Within HSE06, LiFeTi2O6 (space group R3) (remark: not the ground state) is found to have a unit cell volume (hexagonal axes, Z = 3) of 300.2 Å³.

Zr3NbGa2C2 (space group P3m1) was studied in PBEsol, where its unit cell volume equals 127.3 Å³ and its number of atoms in the cell equals 8.